tetragonal YRh₂P₂ (space group P4/nmm, tetragonal) / LDA / density of states within about 0.2 eV of the Fermi level 0.505 states/eV per atom
NiPS (space group P213), (100) surface, ending in PS over 2 Ni / r2SCAN / moment within spheres of topmost atoms (Ni) 0.00 μB
hexagonal Mg₆IrGa₂ (space group P6̄2m, hexagonal) / r2SCAN / field gradient Vzz (Ga) 7.92 ×10²¹ V/m² / field gradient's asymmetry (Ga) 0.00 / quadrupole coupling size (Ga) 32.7 MHz / highest NQR line (Ga) 16.4 MHz
monoclinic LiCa₂CeTe₄ (space group P2/m, monoclinic) / r2SCAN+rVV10 / field gradient Vzz (Li) 0.018 ×10²¹ V/m² / field gradient's asymmetry (Li) 0.26 / quadrupole coupling size (Li) 0.017 MHz / highest NQR line (Li) 0.009 MHz
trigonal UO₃ (space group P3̄m1, trigonal) / r2SCAN+rVV10 / density 8.65 g/cm³ / cohesive energy 6.76 eV/atom [experiment: UO3 (orthorhombic): density 7.29 g/cm³]
GaAs, O–Si complex (OAs–SiAs) / HSE06 (remark: the host may rearrange around O_As–Si_As(-2); shallow levels aren't counted) / lowest stable charge -2 e
monoclinic B₈O (space group Pm, monoclinic), at 600 K / r2SCAN / lattice thermal conductivity within one 100 nm grain (a) 21 W/(m K) / lattice thermal conductivity within one 100 nm grain (b) 19 W/(m K) / lattice thermal conductivity within one 100 nm grain (c) 18 W/(m K)
BaY2Si2O7F2 (space group P-1), F vacancy, site 2i at 0.35 0.48 0.07 / r2SCAN with HSE06 band edges (remark: further charges may be stable) / unpaired electrons (charge +1) 0.00 / unpaired electrons (charge 0) 1 / unpaired electrons (charge -1) 0.00
C15 PuRh₂ / r2SCAN / nearest neighbours (Rh–Rh) 2.66 Å / nearest neighbours (Pu–Rh) 3.12 Å
tetragonal BiSc₂F₃ (space group I4mm, tetragonal) / r2SCAN+rVV10 / volume 20 Å³ per atom
cubic Gd₃CCl₃ (space group I4₁32, cubic) / r2SCAN / electrons per atom (filled shells, Cl 3p) 5.3 / band centre from the Fermi level (filled shells, Cl 3p) -6.59 eV
P-4m2 CdZnTe2(100) [zincblende (110)] on P-4m2 HgCdTe2(001) [zincblende (100)] / r2SCAN+rVV10 / work of separation 0.21 J/m² / shortest distance across 2.84 Å / interface dipole 0.17 eV